Calculated properties

Formula & Symmetry & Method & Hyperbolic window width [eV] & ⟨ε_2^inter⟩ (800–2500 nm) \\
\hline
Sc5PdAl4 & P4/mmm, no. 123 & DFT (r2SCAN) & 0.00 & 28 \\
ZrInBi & P4/nmm & r2SCAN+rVV10 & 0.00 & 32 \\
Y3NiPd & C2/m, no. 12 & DFT (r2SCAN) & 0.00 & 39 \\
Ti8PdCu3 & P4/mmm, no. 123 & DFT (r2SCAN) & 0.00 & 41 \\
CaMgZn11 & C2/m, no. 12 & DFT (r2SCAN) & 0.00 & 63 \\
CaRuZn3 & Cmcm & DFT (r2SCAN) & 0.00 & 39 \\
Sc3Pd4In4 & Immm, no. 71 & DFT (r2SCAN) & 0.00 & 53 \\
FrKTe4 & P4/mmm, no. 123 & r2SCAN+rVV10 & 3.74 & 3.4 \\
Mg4Ni2GaAl & P-6m2, no. 187 & DFT (r2SCAN) & 0.45 & 22 \\
CuPtO2 & Pmmm, no. 47 & r2SCAN+U & 1.11 & 7.4 \\
BaMg3Pd2 & Cmcm & DFT (r2SCAN) & 0.00 & 45 \\
Ca6Pd5 & Immm, no. 71 & DFT (r2SCAN) & 0.00 & 43 \\
BaCa4Ag5 & P4/mmm, no. 123 & DFT (r2SCAN) & 0.00 & 13 \\
Y3ZrNi8 & R3m, no. 160 & DFT (r2SCAN) & 0.00 & 55 \\
ScPt2In7 & I4/mmm, no. 139 & DFT (r2SCAN) & 0.00 & 36 \\
MnAg2Zn4 & Cmmm & DFT (r2SCAN) & 0.00 & 34 \\
ZrAuGe2 & P4/nmm, no. 129 & DFT (r2SCAN) & 0.00 & 43 \\
Sc2RhPtIn4 & Amm2 & DFT (r2SCAN) & 0.00 & 31 \\
ScGa & I41/amd, no. 141 & DFT (r2SCAN) & 0.00 & 28 \\